Calculated properties

According to GAM, LiAgIn2S4 [I-4] has a volume of the conventional unit cell (16 atoms) of 401.9 Å³.
At the PBE level, ordered Si$_{0.5}$Ge$_{0.5}$ [I-4m2, No. 119] shows a unit cell volume (20 atoms) of 438.8 Å³.